crystal, space group, case, theory, O vacancy's donor level below the conduction-band bottom [eV], "defect's deepest level, from the nearer band edge [eV]"
Zr5Y2O13, P-1, O vacancy (V_O), "r2SCAN, against HSE06's band edges", 1.14, 1.14